Simulation summary

r²SCAN+rVV10 run on triclinic C₂₀H₈F₂Mn₂O₈S₂ (P1̄, #2) finished: Voigt–Reuss–Hill shear modulus = 3.92 GPa, aggregate Young's modulus Y (VRH) = 10.55 GPa, VRH Poisson's ratio = 0.347
PET-OMAD-S (machine-learned potential) run on Pd4SO3 (I-42m) finished: Voigt–Reuss–Hill shear modulus = 29.61 GPa, aggregate Young's modulus Y (VRH) = 83.23 GPa, Γ-point frequency of the computational cell's topmost phonon branch = 559.1 cm⁻¹, mixing energy relative to PdO and PdS in the P42/mmc structure = 38.51 meV atom⁻¹, VRH Poisson's ratio = 0.405, longitudinal sound velocity vl (polycrystalline) = 4.909 km/s